Simulation summary

[HSE06] orthorhombic MoK2RbO4 (No. 42): maximum magnitude of the atomic-sphere moment μ(Mo) = 0.39 Bohr magnetons
[HSE06] β-TaON (P21/c), N vacancy: (+3/+1) transition level above the valence band = 1.78 eV, (+3/+1) transition level below the conduction band = 1.37 eV
[HSE06] Mn3TiO6 (P1): theoretical band gap E_g = 1.40 eV
[HSE06] CaAl2Si2-type Cd2BaAs2 (No. 164), point defect As_{Cd} (remark: further charges may be stable): (+1/0) donor level above the valence band = 0.98 eV, (+1/0) donor level below the conduction band = 0.00 eV
[r2SCAN] hexagonal Au6LaSr2 (No. 191): net magnetization = 0.00 μ_B/atom
[r2SCAN] tetragonal Ga4MgSr5 (No. 123): volume per atom = 30.6 Å^3/atom
[r2SCAN] tetragonal Pt7Ni3Co5 (No. 107): ρ_calc = 15.54 g/cc, energy above the convex hull of competing phases = 17 meV/atom, crystal binding energy relative to isolated atoms = 5.28 eV per atom, Fermi-level density of states = 0.89 per eV per atom
[r2SCAN] rhombohedral Cd3Mg2S5 (No. 160): lowest zone-centre optic mode frequency (negative when imaginary) = 31.49 cm^-1, average high-frequency dielectric constant = 4.707, zero-frequency electronic refractive index (directional average) = 2.170, double refraction (n_e − n_o) = -0.013
[r2SCAN] YTiN2 (R-3m): reflectance at 450 nm = 20 %, reflectance at 550 nm = 19 %, reflectance at 633 nm = 24 %, reflectance at 650 nm = 30 %
[TM] trigonal Ni2TiLaGe2 (No. 164), biaxial ε_∥ = +1%, (0001) plane: theoretical band gap E_g = 0.00 eV
[r²SCAN+rVV10] monoclinic TaInI6 (No. 12): 1L electron affinity = 4.77 eV, out-of-plane distance between a layer's outermost nuclei = 3.91 Å, bulk interlayer spacing = 6.02 Å, shortest interlayer contact distance d_min = 4.08 Å
[r2SCAN] hexagonal Al5Mn2 (No. 194): volume per atom = 14.6 Å^3/atom